delta′-dititanium nitride (space group I4_1/amd, #141) by PBEsol => unit cell volume 148.0 Å³, number of formula units Z 4
MnAuCoGe (space group F-43m, #216) by HSE06 => cell volume (Z = 4) 247.6 Å³, volume per atom 15.47 Å³
Mg4As7P (space group P1, #1) by r2SCAN => cell volume 316.4 Å³, number of atoms in the cell 12
BeZnSe2 (space group I-42d) by r2SCAN+D4 => unit cell volume (Z = 4) 312.8 Å³, volume per atom 19.55 Å³
sodium lutetium sulfide (space group R-3m, #166) by PET-OMat-S (machine-learned potential) => unit cell volume (hexagonal axes, Z = 3) 263.4 Å³
Mg3ScN3 (space group P63/mcm) by r2SCAN => unit cell volume 183.8 Å³, number of formula units Z 2
vanadium (space group Im-3m, #229) by PET-OMat-S (machine-learned potential) => unit cell volume 26.87 Å³, number of atoms in the cell 2
Y2Ag3 (space group I4/mmm) by r2SCAN+D3(BJ)-ATM => cell volume V 220.5 Å³, number of formula units Z 2
Li2Ni5TiO8 (space group Immm, #71) by r2SCAN => unit-cell volume 285.4 Å³, number of atoms in the cell 32
V12Au3Ge (space group Pmmm, #47) by r2SCAN => conventional cell volume 229.1 Å³, number of formula units Z 1
MgHgS2 (space group Pmn21) by HSE06 => unit-cell volume (8 atoms) 180.8 Å³
ZnBr2 (space group I41/acd) by PBE0 (remark: it relaxed far from the starting structure) => unit cell volume 3420 Å³, number of formula units Z 32, volume per atom 35.62 Å³
Cd2Ge (space group Fm-3m, #225) by PET-OMat-S (machine-learned potential) => cell volume 289.8 Å³, number of atoms in the cell 12
NH4AgMoSe4 (space group P1, #1) by r2SCAN+rVV10 => cell volume (11 atoms) 197.7 Å³
RuNi (space group P4/mmm, #123) by r2SCAN => volume of the unit cell (2 atoms) 24.10 Å³
TiGeF6 (space group R3, #146) by r2SCAN => conventional cell volume (hexagonal axes, Z = 3) 379.2 Å³, volume per atom 15.80 Å³